Simulation summary

## CuMoO4 (copper molybdate) [C2/c, No. 15]
GGA-PBEsol results
volume of the conventional unit cell: 278.4 Å³
number of atoms in the cell: 24

## YInV2O8 [I-4]
GGA-PBEsol results
volume of the conventional unit cell: 270.8 Å³
number of formula units Z: 2
volume per atom: 11.28 Å³